DFT results

## SnCuRhMg (No. 216)
r2SCAN results
cell volume V: 251.0 Å³
number of formula units Z: 4
volume per atom: 15.69 Å³

## Mo3WP6SbAs (No. 8)
PBEsol results
cell volume V: 371.0 Å³
number of atoms in the cell: 24
volume per atom: 15.46 Å³

## PuCe2K3Te6 (No. 12)
r2SCAN+rVV10 results
cell volume: 895.9 Å³
number of atoms in the cell: 24

## GaNiRhSc (No. 216)
r2SCAN results
cell volume: 227.9 Å³
number of formula units Z: 4

## Zn3Ca2Sr (No. 123)
WC results
volume of the unit cell: 150.8 Å³
number of atoms in the cell: 6

## Mg4Si3GeN8 (No. 1)
PBE results
unit-cell volume: 179.1 Å³
number of atoms in the cell: 16
volume per atom: 11.20 Å³

## WZrC (No. 156)
CHGNet 0.3.0 (machine-learned potential) results
cell volume V (Z = 1): 43.33 Å³

## Lu2Au (Pnma)
r2SCAN results
unit-cell volume: 290.3 Å³
number of formula units Z: 4

## technetium dioxide (No. 136)
r2SCAN results
unit-cell volume: 66.42 Å³
number of formula units Z: 2
volume per atom: 11.07 Å³

## Ru2YP2 (No. 139)
PET-OMat-S (machine-learned potential) results
unit cell volume (Z = 2): 157.0 Å³

## CoPt6Ni (P4/mmm)
PET-OMat-S (machine-learned potential) results
volume of the conventional unit cell: 116.5 Å³
number of formula units Z: 1

## thulium nickel borocarbide (No. 139)
B3LYP results
cell volume V (Z = 2): 129.0 Å³
volume per atom: 10.75 Å³

## Sn3Ge (P-4m2)
PBE results
unit-cell volume: 133.5 Å³
number of atoms in the cell: 4
volume per atom: 33.39 Å³

## YbKSiS4 (No. 4)
PBEsol results
cell volume: 333.1 Å³
number of atoms in the cell: 14

## Ga2AlYN4 (No. 6)
PW91 results
unit-cell volume (Z = 1): 103.8 Å³

## VHf3O8 (No. 8)
PET-OMat-S+D3(BJ) (machine-learned potential) results
unit-cell volume (24 atoms): 333.4 Å³

## Bi7O5F11 (C2)
rVV10 results
unit-cell volume: 703.3 Å³
number of formula units Z: 2

## NiPtMg4Li2 (No. 166)
PBE results
cell volume V (hexagonal axes, 24 atoms): 391.3 Å³

## YHBrI (No. 164)
optB88-vdW results
conventional cell volume: 192.0 Å³
number of formula units Z: 2

## AuSeH (P-1)
rVV10 results
remark: doubtful: it relaxed to a cell whose proportions differ from the given one's by over 8%
volume of the conventional unit cell: 128.0 Å³
number of formula units Z: 2

## InBi (P4/nmm)
TM results
remark: doubtful: it relaxed to a cell whose proportions differ from the given one's by over 8%
unit cell volume: 115.6 Å³
number of formula units Z: 2
volume per atom: 28.89 Å³

## GaGePb (R-3m)
PBEsol results
unit cell volume (hexagonal axes, Z = 6): 498.1 Å³

## In4Se3S (No. 156)
r2SCAN+D3(BJ) results
cell volume V: 460.6 Å³
number of atoms in the cell: 16

## Pb5S2SeTe2 (I4mm)
LAK results
volume of the conventional unit cell: 673.7 Å³
number of formula units Z: 2